Computed values

DFT (LDA) gives Mg4MnSe2Te3 (space group Imm2, no. 44) (remark: not the ground state) a total spin moment of 5.0 μB/formula unit.

r2SCAN+rVV10 gives ScTi3As2 (space group I4mm, no. 107) a total spin moment of 0.00 μB/formula unit.